DFT results

According to r²SCAN, SrCd4O5 (I4/m) has a unit-cell volume of 275.4 Å³, a number of atoms in the cell of 20 and a volume per atom of 13.77 Å³.
According to GGA-PBE, TiVSi4 (F222) has a unit cell volume (Z = 4) of 322.5 Å³ and a volume per atom of 13.44 Å³.
At the BEEF-vdW level, CaInSeS (R3m) shows a volume of the unit cell (hexagonal axes, Z = 3) of 312.6 Å³.
At the r2SCAN+rVV10 level, Bi2C40(CO3)3 (P321) shows a cell volume of 521.1 Å³ and a number of formula units Z of 1.
At the r²SCAN level, LiAu5 (Cmmm) shows a unit-cell volume (12 atoms) of 201.0 Å³.
According to r²SCAN, HfTi2 (P6/mmm) has a unit cell volume of 57.42 Å³, a number of formula units Z of 1 and a volume per atom of 19.14 Å³.
According to GGA-PBEsol, TiNb3 (P4/mmm) has a unit cell volume of 68.58 Å³ and a number of formula units Z of 1.
At the r²SCAN level, FrSbO(OH)4 (P-1) shows a unit cell volume of 286.0 Å³ and a number of formula units Z of 2.